Calculated properties

Calculations on Na₃Cr₃VO₈ (C2, monoclinic) with r2SCAN+U yield an energy above hull of 23 meV/atom and a density of 4.13 g/cm³. Calculations on orthorhombic LiGaSe₂ (using the r²SCAN-relaxed structure) with QSGW with the vertex yield a theoretical band gap of 3.97 eV. Measurements on it find a band gap of 3.34 eV (single crystal, 298 K). With r2SCAN + spin-orbit coupling, we obtain for Ni₆PdAl (P4/mmm, tetragonal) a spin magnetisation of 0.43 T. Calculations on SrMg6Si2 (P4/mmm) with r2SCAN yield a states at the Fermi level per eV per atom of its element (Sr 4d) of 0.34 and a states at the Fermi level per eV per atom of its element (Si 3p) of 0.31. Calculations on HfZr₂Ir₂PdAl₃ (Amm2, orthorhombic) with r2SCAN (remark: metallic, and in good metals electrons carry most of the heat) yield a bulk over shear modulus of 2.73, a longitudinal sound speed of 5.03 km/s, a transverse sound speed of 2.49 km/s, a mean sound speed of 2.80 km/s, a Debye temperature of 322 K and a minimum lattice thermal conductivity of 0.83 W/(m K). Calculations on K2PtAs2Se6 (P-3) with r2SCAN+rVV10 shifted to the HSE06 gap yield a theoretical onset above band gap of 0.43 eV, an onset of direct absorption at 10 per μm of 2.27 eV, a direct absorption at 589 nm of 9.0 per μm and an efficiency of an ideal solar cell 0.5 μm thick by direct absorption of 19.6 %. Calculations on C14H12N2S4 (P-1) (at 8 GPa) with r2SCAN+D3(BJ) (remark: without LO-TO splitting) yield a highest zone-center phonon of 3268 cm⁻¹. With r2SCAN+D3(BJ), we obtain for TiV₃Te₈ (R3̄m, rhombohedral) (120° magnetic order) a magnetic moment of 0.00 μB per atom. Calculations on Mg₂NiCl₆ (C2/m, monoclinic) with HSE06 yield a theoretical least direct gap of 4.54 eV. Calculations on an ordered In₀.₅Ga₀.₅P₀.₅Sb₀.₅(010) slab (Cm, monoclinic) (8.5 Å thick layer) with MS-B86bl yield a surface electron affinity of 3.72 eV. Calculations on La₂Pt₃CuSi₄ (P4̄m2, tetragonal) with r2SCAN yield a colour CIELAB (L*) of 72, a colour CIELAB (a*) of 2, a colour CIELAB (b*) of 4 and a colour CIELAB (C*) of 4. With HSE06, we obtain for Ba₂MgAs₂ (P2₁/c, monoclinic) a theoretical band gap of 2.02 eV. With r2SCAN, we obtain for Ta2V3C2N3 (P-6m2) a phonon-limited resistivity at 300 K of 57.4 μΩ cm. With r2SCAN+rVV10, we obtain for La₂O₃-doped SiO₂ glass (5.8 mol% La₂O₃) (remark: a learned potential made the glass; this method failed its lab check; its conductivities tend to be low) a Allen-Feldman thermal conductivity (600 K) of 1.04 W/(m K). With r2SCAN+rVV10, we obtain for (NH₄)₂Zn(H₂P₂O₇)₂·2H₂O (P1̄, triclinic) a field gradient Vzz (N) of 0.39 ×10²¹ V/m², a field gradient's asymmetry (N) of 0.84, a quadrupole coupling size (N) of 0.193 MHz, a highest NQR line (N) of 0.185 MHz, a field gradient Vzz (Zn) of 3.02 ×10²¹ V/m² and a field gradient's asymmetry (Zn) of 0.73. With r2SCAN, we obtain for V₅Ru₆Pd (Immm, orthorhombic) a Curie temperature of 146 K, a mean field temperature of 168 K and a Curie Weiss temperature of 158 K. Calculations on La₂BiO₅ (P2₁/c, monoclinic) with r2SCAN + spin-orbit coupling (remark: The undoped crystal's own electrons and holes change the coefficient by 10 μV/K or more up to 10²⁰ per cm³ at 300 K, up to 10²⁰ at 600 K and up to 10²¹ at 900 K, and the second set's often at heavier doping and lower temperature too. Those values, of which some even have their sign reversed, hang on the gap, and on giving electrons and holes the same relaxation time. r2SCAN usually makes a gap too narrow. HSE06 gives these bands a gap of 0.11 eV) yield a undoped carriers of each sign (300 K) of 2.9e+19 per cm³, a undoped carriers of each sign (600 K) of 1.3e+20 per cm³ and a undoped carriers of each sign (900 K) of 2.9e+20 per cm³. With r2SCAN, we obtain for neutral V_La in La₂O₂(SO₄) (C2/c, monoclinic) (La-rich regime) a formation energy of 13.39 eV. Calculations on Au₃NO₃Se (R3c, rhombohedral) with r2SCAN yield a volume of 15.8 Å³ per atom. Calculations on Nb₅Ru₆Sn (Immm, orthorhombic) with r2SCAN yield a unscreened plasma energy of free electrons of 3.15 eV, a least unscreened plasma energy over polarisations of 2.44 eV, a lowest plasmon of 15.37 eV, a sunlight absorbed by an opaque piece of 40 %, a daylight through a 10 nm film of 12 % and a width of hyperbolic range of 0.00 eV. Calculations on a 2D form of TaSe₂ (Cmce, orthorhombic) (2-layer slab) with r2SCAN+D3(BJ) yield a cleavage energy of 0.45 J/m². Calculations on WNi12Sn3 (P4/mmm) with r2SCAN yield a width of hyperbolic range of 0.00 eV and a mean interband ε2 from 800 to 2500 nm of 57. Calculations on Ca₂Pt₄ZnSb₃ (P4̄m2, tetragonal) with r2SCAN yield a states at Fermi level with spin-orbit coupling of 0.42 per eV per atom. Calculations on Cu₂SnTe₃(010) [Imm2] grown on YCuS₂(100) [Pnma], fit 2 with r2SCAN+rVV10 (remark: this method failed a lab check: work of separation) yield a work of separation of 0.257 J/m².